First-principles data

[DFT-r2SCAN] bismuth monophosphide (space group F-43m, #216): conventional cell volume = 271.1 Å³, number of formula units Z = 4, volume per atom = 33.89 Å³
[DFT-PBEsol] Ba5Ga5Sn (space group P-6m2): conventional cell volume (Z = 1) = 332.1 Å³
[r2SCAN+rVV10] Ac2YRb3S6 (space group C2/m, #12): conventional cell volume = 735.4 Å³, number of formula units Z = 2
[DFT-r2SCAN] Ga2BaSe4 (space group Cccm, #66): conventional cell volume (28 atoms) = 823.6 Å³